Computed values

Boltzmann equation in r²SCAN run on Al4Rh2O9 (P-3c1), temperature: 300 finished: r2SCAN direction-averaged lattice thermal conductivity κ_L at 300 K = 25.3 W m⁻¹ K⁻¹, minimum principal component of κ_ph(300 K) from the BTE at the r²SCAN level = 24.55 W m⁻¹ K⁻¹, ratio of κ_L in the most conductive direction to that in the least conductive at 300 K (Boltzmann transport, r²SCAN) = 1.05, r2SCAN BTE mode-averaged phonon linewidth normalized by frequency at 300 K = 0.67 %, coherence fraction κ_C/(κ_P + κ_C) at 300 K from r2SCAN BTE calculations = 2.09 %